formula & symmetry & system & theory & DFT-RPBE adsorption energy E_ads of N [eV] \\
\hline
ScZr2Ni & Cmcm & (010) slab & RPBE & -2.57 \\
ScNi2Ga & Fm-3m & (110) slab & RPBE & -1.12 \\